First-principles data

| crystal | symmetry | theory | remark | result |
|---|---|---|---|---|
| yttrium diselenide | P2_1/c, monoclinic | DFT-r2SCAN | - | cell volume V (Z = 4) 279.1 Å³ |
| MgZnO2 | P4/mmm, tetragonal | DFT-PBE | - | cell volume V 39.86 Å³; number of formula units Z 1; volume per atom 9.964 Å³ |
| K3NbSeTe3 | R3m, rhombohedral | DFT-PBEsol | - | cell volume V (hexagonal axes) 867.6 Å³; number of formula units Z 3 |
| Ba2TeSe | P4/mmm, tetragonal | r²SCAN+rVV10 | - | cell volume V 137.4 Å³; number of formula units Z 1 |
| SrZrN2 | I-42d, tetragonal | DFT-PBEsol | - | cell volume V (16 atoms) 277.5 Å³ |
| CeSi5 | Immm, orthorhombic | DFT-r2SCAN | - | cell volume V 210.0 Å³; number of atoms in the cell 12 |
| PdNi | C2/m, monoclinic | DFT-PBEsol | - | cell volume V 100.8 Å³; number of formula units Z 4; volume per atom 12.60 Å³ |
| Ga8P4As3Sb | P3m1 | MACE-MPA-0 (machine-learned potential) | - | cell volume V 368.2 Å³; number of formula units Z 1; volume per atom 23.01 Å³ |
| calcium hydride bromide | P6_3/mmc, hexagonal | DFT-PBE | - | cell volume V 116.9 Å³; number of atoms in the cell 6 |
| MgCdCu2O4 | Pm, monoclinic | PET-OMat-S (machine-learned potential) | - | cell volume V 102.5 Å³; number of atoms in the cell 8 |
| B19 VPt | Pmma | TM | - | cell volume V 55.69 Å³; number of formula units Z 2 |
| Rb2KNaTe4 | P-6m2, hexagonal | DFT-PBE | - | cell volume V 357.2 Å³; number of atoms in the cell 8 |
| WMoS4 | Cm, monoclinic | GFN1-xTB (tight binding) | doubtful: it relaxed to a cell whose proportions differ from the given one's by over 8% | cell volume V 206.1 Å³; number of formula units Z 2 |
| Al5N2P2As | R3m | SevenNet-0 (machine-learned potential) | - | cell volume V (hexagonal axes, 30 atoms) 498.9 Å³ |
| CaSiP2 | I-42d, tetragonal | DFT-r2SCAN | - | cell volume V 346.4 Å³; number of formula units Z 4 |
| hcp metallic silver | P6_3/mmc, hexagonal | PBE+rVV10L | - | cell volume V (2 atoms) 34.92 Å³ |
| HfPt5Zn2 | I4/mmm, tetragonal | DFT-r2SCAN | - | cell volume V (Z = 2) 242.6 Å³ |
| RbPuNbO6 | C2 | r²SCAN+U | - | cell volume V 345.4 Å³; number of atoms in the cell 18 |
| W3Co2Al3 | P-62m, hexagonal | HISS | - | cell volume V 111.8 Å³; number of atoms in the cell 8 |
| Sr3Y2BiCu3FeO12 | Amm2 | r²SCAN+U | - | cell volume V 573.8 Å³; number of atoms in the cell 44 |
| carborundum | P-6m2, hexagonal | non-SCC DFTB (tight binding) | - | cell volume V (Z = 1) 23.26 Å³ |
| CuAl3 | P-3m1, trigonal | vdW-DF-cx | - | cell volume V 59.25 Å³; number of atoms in the cell 4; volume per atom 14.81 Å³ |
| D03 triiron aluminide | - | PET-OMat-S (machine-learned potential) | - | cell volume V 187.9 Å³; number of formula units Z 4 |
| Ba2Al2Se5 | C2/c, monoclinic | r²SCAN+rVV10 | - | cell volume V (72 atoms) 2089 Å³; volume per atom 29.02 Å³ |
| SbTeBr | P3m1 | rVV10 | - | cell volume V 101.6 Å³; number of formula units Z 1; volume per atom 33.88 Å³ |
| Cd2HgZn2Se5 | R3m, rhombohedral | DFT-r2SCAN | - | cell volume V (hexagonal axes, 30 atoms) 793.3 Å³ |
| Sc4Ta2BC3 | P1, triclinic | DFT-HSE06 | - | cell volume V (10 atoms) 149.1 Å³ |
| Ga3AlAs2Bi2 | Pmm2, orthorhombic | DFT-PBEsol | - | cell volume V 216.1 Å³; number of atoms in the cell 8 |
| IrCuAl4 | I422, tetragonal | DFT-PBEsol | - | cell volume V 180.0 Å³; number of atoms in the cell 12 |
| La9Pd2Pt4 | P1 | DFT-r2SCAN | - | cell volume V (Z = 1) 420.0 Å³; volume per atom 28.00 Å³ |
| Ca2Au2AsP | P3m1, trigonal | PET-MAD-S 1.6 (machine-learned potential) | doubtful | cell volume V 130.0 Å³; number of atoms in the cell 6 |
| W6Co16Si7 | Fm-3m, cubic | DFT-r2SCAN | - | cell volume V (116 atoms) 1329 Å³ |